Calculated properties

Task: estimate the r2SCAN+rVV10 result for PdSeO3 (palladium(II) selenite) (C2/m, No. 12) (temp. 600 K).
Answer: lattice heat conductivity 2.1 W/(m K), monoisotopic lattice thermal conductivity 2.1 W/(m K), lattice thermal conductivity at a crystallite size of 100 nm 1.8 W/(m K), lattice contribution to the thermal diffusivity 0.79 mm²/s, C_V per unit volume 2.62 MJ/(m³ K) and heat-capacity-weighted relative anharmonic linewidth (% of phonon frequency) 5.1

Task: estimate the r2SCAN result for M-erbium orthotantalate (temp. 300 K).
Answer: lattice heat conductivity 6.0 W/(m K), monoisotopic lattice thermal conductivity 6.0 W/(m K), lattice thermal conductivity at a crystallite size of 100 nm 4.3 W/(m K), lattice contribution to the thermal diffusivity 2.3 mm²/s, C_V per unit volume 2.63 MJ/(m³ K) and heat-capacity-weighted relative anharmonic linewidth (% of phonon frequency) 2.2

Q: What does r2SCAN+U give for NiCr2O4 (nickel(II) chromite) (Ima2, No. 46) (temp. 600 K)?
A: The lattice heat conductivity is 7.2 W/(m K), the monoisotopic lattice thermal conductivity is 7.2 W/(m K), the lattice thermal conductivity at a crystallite size of 100 nm is 5.4 W/(m K), the lattice contribution to the thermal diffusivity is 1.9 mm²/s, the C_V per unit volume is 3.68 MJ/(m³ K) and the heat-capacity-weighted relative anharmonic linewidth (% of phonon frequency) is 1.7.

Q: What does r2SCAN give for Zn4SeS3 (R3m) (at 300 K)?
A: The lattice heat conductivity is 19 W/(m K), the monoisotopic lattice thermal conductivity is 20 W/(m K), the lattice thermal conductivity at a crystallite size of 100 nm is 6.9 W/(m K), the lattice contribution to the thermal diffusivity is 10 mm²/s, the C_V per unit volume is 1.86 MJ/(m³ K) and the heat-capacity-weighted relative anharmonic linewidth (% of phonon frequency) is 1.7.

Q: What does r2SCAN give for HgAs2O6 (P-31m, No. 162) (temp. 300 K)?
A: The κ_L along a is 11 W/(m K), the lattice thermal conductivity along the b axis is 11 W/(m K) and the κ_L along c is 3.8 W/(m K).

Task: estimate the r2SCAN result for BiRhTiO6 (P312, No. 149) (temp. 300 K) (remark: metallic, and in good metals electrons carry most of the heat; the lattice part leaves out scattering by electrons, so may be too high).
Answer: lattice heat conductivity 5.4 W/(m K), monoisotopic lattice thermal conductivity 5.4 W/(m K), lattice thermal conductivity at a crystallite size of 100 nm 3.7 W/(m K), lattice contribution to the thermal diffusivity 2.0 mm²/s, C_V per unit volume 2.75 MJ/(m³ K) and heat-capacity-weighted relative anharmonic linewidth (% of phonon frequency) 2.3

Task: estimate the r2SCAN result for KZn4AsP2 (R-3m, No. 166) (temp. 300 K).
Answer: lattice heat conductivity 1.6 W/(m K), monoisotopic lattice thermal conductivity 1.6 W/(m K), lattice thermal conductivity at a crystallite size of 100 nm 1.4 W/(m K), lattice contribution to the thermal diffusivity 0.86 mm²/s, C_V per unit volume 1.89 MJ/(m³ K) and heat-capacity-weighted relative anharmonic linewidth (% of phonon frequency) 5.7

Q: What does r2SCAN give for Sm2(CN2)3 (C2/m) (at 300 K)?
A: The lattice heat conductivity is 8.0 W/(m K), the monoisotopic lattice thermal conductivity is 8.2 W/(m K), the lattice thermal conductivity at a crystallite size of 100 nm is 5.3 W/(m K), the lattice contribution to the thermal diffusivity is 4.0 mm²/s, the C_V per unit volume is 2.01 MJ/(m³ K) and the heat-capacity-weighted relative anharmonic linewidth (% of phonon frequency) is 1.8.

Task: estimate the r2SCAN+U result for Sr2Mn2O5 (Pbam, No. 55) (temp. 600 K).
Answer: lattice heat conductivity 2.7 W/(m K), monoisotopic lattice thermal conductivity 2.7 W/(m K), lattice thermal conductivity at a crystallite size of 100 nm 2.4 W/(m K), lattice contribution to the thermal diffusivity 0.87 mm²/s, C_V per unit volume 3.10 MJ/(m³ K) and heat-capacity-weighted relative anharmonic linewidth (% of phonon frequency) 4.9

Q: What does r2SCAN+U give for CuCr3(PO4)4 (Pm, No. 6) (temp. 300 K)?
A: The κ_L along a is 11 W/(m K), the lattice thermal conductivity along the b axis is 12 W/(m K) and the κ_L along c is 11 W/(m K).

Q: What does r2SCAN+rVV10 give for MgWO4 (magnesium wolframate) (C2/c, No. 15) (temp. 300 K)?
A: The lattice heat conductivity is 5.2 W/(m K), the monoisotopic lattice thermal conductivity is 5.2 W/(m K), the lattice thermal conductivity at a crystallite size of 100 nm is 3.8 W/(m K), the lattice contribution to the thermal diffusivity is 2.0 mm²/s, the C_V per unit volume is 2.56 MJ/(m³ K) and the heat-capacity-weighted relative anharmonic linewidth (% of phonon frequency) is 2.8.

Q: What does r2SCAN give for Ir3Si (I4/mcm, No. 140) (temp. 600 K) (remark: metallic, and in good metals electrons carry most of the heat; by r2SCAN, their part is 9.3 W/(m K) at 300 K; the lattice part leaves out scattering by electrons, so may be too high)?
A: The κ_L along a is 2.3 W/(m K), the lattice thermal conductivity along the b axis is 2.3 W/(m K) and the κ_L along c is 2.3 W/(m K).